First-principles data

PET-OMat-S (machine-learned potential) run on RbSnCl2I [P-1], neutral He interstitial, 30-atom cell, from the pure elements finished: energy of formation = 0.18 eV
r²SCAN run on Co7Pt3 [#12], V_Pt^0 center, Pt-rich chemical potentials finished: energy of formation = 1.94 eV